{"compound": "BeGaBSe4", "space_group": "I-4", "method": "r2SCAN+rVV10", "net magnetic moment [μB/formula unit]": 0.00}
{"compound": "FeIn3", "space_group": "P42/mnm", "method": "r2SCAN", "net magnetic moment [μB/formula unit]": 2.0}
{"compound": "CrO(OH)", "space_group": "Pnma", "method": "PBE", "net magnetic moment [μB/formula unit]": 0.00}
{"compound": "Na3RuCl7", "space_group": "Cm", "method": "r2SCAN+rVV10", "net magnetic moment [μB/formula unit]": 0.00}
{"compound": "Sc2WN4", "space_group": "P-6m2", "method": "r2SCAN", "net magnetic moment [μB/formula unit]": 0.00}
{"compound": "BaSrPdF6", "space_group": "Aea2", "method": "r2SCAN", "net magnetic moment [μB/formula unit]": 0.00}
{"compound": "ZnRe2O8", "space_group": "P-3m1", "method": "optB86b-vdW", "net magnetic moment [μB/formula unit]": 0.00}
{"compound": "Sc3CrC4", "space_group": "P63/mmc", "method": "r2SCAN", "net magnetic moment [μB/formula unit]": 0.00}
{"compound": "AcPtBi", "space_group": "P63/mmc", "method": "r2SCAN", "net magnetic moment [μB/formula unit]": 0.00}
{"compound": "LiNiN", "space_group": "Pmc21", "method": "r2SCAN", "net magnetic moment [μB/formula unit]": 0.00}
{"compound": "Sr24Ge7SiO40", "space_group": "Imm2", "method": "r2SCANh", "net magnetic moment [μB/formula unit]": 0.00}
{"compound": "K3PtFeO4", "space_group": "Cmcm", "method": "r2SCAN", "net magnetic moment [μB/formula unit]": 0.00}
{"compound": "GeH", "space_group": "P63mc", "method": "HSE06", "net magnetic moment [μB/formula unit]": 0.00}
{"compound": "K3Nd4InTe8", "space_group": "R-3m", "method": "r2SCAN+rVV10", "remark": "4f moments left out", "net magnetic moment [μB/formula unit]": 0.00}
{"compound": "SrCN2", "space_group": "Pnma", "method": "r2SCAN+rVV10", "net magnetic moment [μB/formula unit]": 0.00}
{"compound": "NaBaPtH3", "space_group": "P63/mmc", "method": "HSE06", "net magnetic moment [μB/formula unit]": 0.00}
{"compound": "Co5PdNi", "space_group": "Cm", "method": "BLYP", "remark": "another spin order may be lower", "net magnetic moment [μB/formula unit]": 9.36}
{"compound": "Zr2ZnN", "space_group": "Cmcm", "method": "r2SCAN+rVV10", "net magnetic moment [μB/formula unit]": 0.00}
{"compound": "Fe2Pt2Ni5", "space_group": "C2/m", "method": "r2SCAN-L", "net magnetic moment [μB/formula unit]": 9.69}
{"compound": "ZnB2O4", "space_group": "R-3", "method": "HSE06", "net magnetic moment [μB/formula unit]": 0.00}
{"compound": "delta-AlO(OH)", "space_group": "Pmn21", "method": "r2SCAN+rVV10", "net magnetic moment [μB/formula unit]": 0.00}
{"compound": "LiCoPd2Be14", "space_group": "P3m1", "method": "r2SCAN", "net magnetic moment [μB/formula unit]": 0.00}
{"compound": "Co6CuNi5", "space_group": "Immm", "method": "PBEsol", "remark": "another spin order may be lower", "net magnetic moment [μB/formula unit]": 13.12}
{"compound": "CsBaPdS7", "space_group": "Cm", "method": "r2SCAN+rVV10", "net magnetic moment [μB/formula unit]": 0.00}